half-Heusler MgPdSb in F-43m; r2SCAN; rms atomic displacement of magnesium per Cartesian direction at 0 K 0.060 angstrom; rms atomic displacement of palladium per Cartesian direction at 0 K 0.040 angstrom; rms atomic displacement of antimony per Cartesian direction at 0 K 0.036 angstrom
O$_6$SbTiY in P$\bar{3}$1c; r2SCAN; rms atomic displacement of yttrium per Cartesian direction at 0 K 0.037 angstrom; rms atomic displacement of titanium per Cartesian direction at 0 K 0.040 angstrom; rms atomic displacement of antimony per Cartesian direction at 0 K 0.030 angstrom; rms atomic displacement of oxygen per Cartesian direction at 0 K 0.054 angstrom
Ba$_4$O$_{10}$Zr$_3$ in I4/mmm; r2SCAN; rms atomic displacement of barium per Cartesian direction at 0 K 0.037 angstrom; rms atomic displacement of zirconium per Cartesian direction at 0 K 0.032 angstrom; rms atomic displacement of oxygen per Cartesian direction at 0 K 0.065 angstrom
Ba(OH)Br in Pnma; r2SCAN; rms atomic displacement of barium per Cartesian direction at 0 K 0.045 angstrom; rms atomic displacement of oxygen per Cartesian direction at 0 K 0.070 angstrom; rms atomic displacement of hydrogen per Cartesian direction at 0 K 0.169 angstrom; rms atomic displacement of bromine per Cartesian direction at 0 K 0.055 angstrom
SrSc$_2$O$_4$ (strontium scandate) in Cmcm; r2SCAN; rms atomic displacement of strontium per Cartesian direction at 0 K 0.038 angstrom; rms atomic displacement of scandium per Cartesian direction at 0 K 0.040 angstrom; rms atomic displacement of oxygen per Cartesian direction at 0 K 0.055 angstrom
Sr2GeTe2S2 in P21/m; r²SCAN+rVV10; rms atomic displacement of strontium per Cartesian direction at 0 K 0.048 angstrom; rms atomic displacement of germanium per Cartesian direction at 0 K 0.042 angstrom; rms atomic displacement of tellurium per Cartesian direction at 0 K 0.046 angstrom; rms atomic displacement of sulfur per Cartesian direction at 0 K 0.054 angstrom
Ba$_2$HfMnO$_6$ in Fm$\bar{3}$m; r²SCAN+U; rms atomic displacement of barium per Cartesian direction at 0 K 0.033 angstrom; rms atomic displacement of manganese per Cartesian direction at 0 K 0.033 angstrom; rms atomic displacement of hafnium per Cartesian direction at 0 K 0.026 angstrom; rms atomic displacement of oxygen per Cartesian direction at 0 K 0.055 angstrom
CaCl$_2$H$_2$Yb in P4mm; r2SCAN; rms atomic displacement of calcium per Cartesian direction at 0 K 0.052 angstrom; rms atomic displacement of ytterbium per Cartesian direction at 0 K 0.036 angstrom; rms atomic displacement of hydrogen per Cartesian direction at 0 K 0.134 angstrom; rms atomic displacement of chlorine per Cartesian direction at 0 K 0.056 angstrom
Ba2LuSbO6 in Fm-3m; r2SCAN; rms atomic displacement of barium per Cartesian direction at 0 K 0.036 angstrom; rms atomic displacement of lutetium per Cartesian direction at 0 K 0.028 angstrom; rms atomic displacement of antimony per Cartesian direction at 0 K 0.027 angstrom; rms atomic displacement of oxygen per Cartesian direction at 0 K 0.061 angstrom
B$_2$MgMnO$_5$ in P$\bar{1}$; r²SCAN+U; rms atomic displacement of magnesium per Cartesian direction at 0 K 0.050 angstrom; rms atomic displacement of manganese per Cartesian direction at 0 K 0.044 angstrom; rms atomic displacement of boron per Cartesian direction at 0 K 0.052 angstrom; rms atomic displacement of oxygen per Cartesian direction at 0 K 0.057 angstrom
ZnC$_2$O$_4$N$_4$H$_6$ (zinc hydrazinecarboxylate) in Pc; r²SCAN+rVV10; rms atomic displacement of zinc per Cartesian direction at 0 K 0.049 angstrom; rms atomic displacement of carbon per Cartesian direction at 0 K 0.057 angstrom; rms atomic displacement of oxygen per Cartesian direction at 0 K 0.068 angstrom; rms atomic displacement of nitrogen per Cartesian direction at 0 K 0.065 angstrom; rms atomic displacement of hydrogen per Cartesian direction at 0 K 0.133 angstrom
IrSc$_2$ in Fd$\bar{3}$m; r2SCAN; rms atomic displacement of scandium per Cartesian direction at 0 K 0.047 angstrom; rms atomic displacement of iridium per Cartesian direction at 0 K 0.035 angstrom